Calculated properties

crystal, space group, functional, remark, net moment m per formula unit [μB]
intermetallic Ti₅AlSn₃, P6₃/mcm, r2SCAN meta-GGA, -, 0.00
NiMnCl4, P2/m, GGA-PBE, -, 3.0
Cs₂WSe₄ (cesium tungsten selenide), Pnma, r2SCAN+rVV10, -, 0.00
Ga3Cl7, Pna21, r2SCAN+rVV10, -, 0.00
tellurium trioxide, R3̄c, r2SCAN meta-GGA, -, 0.00
LiMnF₄ (lithium manganese fluoride), P2₁/c, r2SCAN+U+rVV10, the magnetic order is undecided, 4.00
Sc₅SbTe₅, C2/m, r2SCAN meta-GGA, -, 0.00
Cs₂AgNbS₄ (cesium silver niobium sulfide), I4̄, r2SCAN+rVV10, -, 0.00